DFT results

formula, symmetry, system, method, remark, result
Li3TaO4, #31, "(230) slab, LiO (out of Li3TaO4) termination above Li2TaO3 (out of Li3TaO4) and Li3TaO4, from the bulk band edges", r²SCAN, -, CBM depth below vacuum 0.74 eV
VRh5, Cmmm, -, r²SCAN, "metallic, and in good metals electrons carry most of the heat", "K/G 1.76; longitudinal sound velocity v_L 6.48 km s⁻¹; transverse sound velocity 3.68 km s⁻¹; mean sound velocity v_m 4.10 km s⁻¹; Debye temperature θ_D 512 K; κ_L,min 1.4 W m-1 K-1"
ErCl3, #12, -, HSE06, 4f levels left out, calculated energy gap 6.05 eV
C7H9LiO9S, #2, -, r²SCAN+rVV10, -, bandgap pressure coefficient α_P 113 meV/GPa; calculated derivative of the band gap with respect to ln V -1.93 eV; calculated rate of change of the minimum vertical gap with the natural logarithm of volume -1.95 eV; bulk modulus under hydrostatic loading 17.1 GPa
PbSn2Te3, #71, "(100) slab, slab thickness = 9.0 Å", r²SCAN, -, nearest-neighbor distance averaged over all atoms 2.998 Å; film thickness t from the outermost nuclear positions 7.008 Å; closest atom–atom distance 2.967 Å
Fe4Co3, #166, "(10-11) slab, slab thickness = 10.1 Å", HSE06, -, magnetic moment per atom 2.56 μB per atom
Ti6ZnIn, #200, -, r²SCAN, -, plasma energy ħω_p 1.97 eV; √⟨v_F²⟩ 2.24 ×10⁵ m/s; ρλ 30.7 ×10⁻¹⁶ Ω m²
RuC3O3Br2, C2/m, -, r²SCAN+rVV10, -, "K/G 2.22; longitudinal sound velocity v_L 2.49 km s⁻¹; transverse sound velocity 1.32 km s⁻¹; mean sound velocity v_m 1.47 km s⁻¹; Debye temperature θ_D 165 K; κ_L,min 0.40 W m-1 K-1"
Mg2FeO4, #65, at a temperature of 300 K, r²SCAN+U, -, median group velocity of heat-carrying phonons along the direction of highest thermal conductivity 3.9 km s⁻¹; median lifetime of heat-carrying phonons along the direction of highest thermal conductivity 4.6 ps
RbN3 (100) [I4/mcm] on top of LaCuO2 (01-12) [R-3m], -, -, r²SCAN+rVV10 with HSE06 band edges, -, valence band offset (RbN3 relative to LaCuO2) -1.08 eV; conduction band offset (RbN3 relative to LaCuO2) 0.660 eV
L12 Pt3Ga, -, -, r²SCAN, -, interband part of Im ε(ω) at a photon energy of 3 eV 16; interband part of Im ε(ω) at a photon energy of 5 eV 6.2
TlLaTe4, #125, -, r²SCAN+rVV10, -, mean atomic volume 34.8 Å^3/atom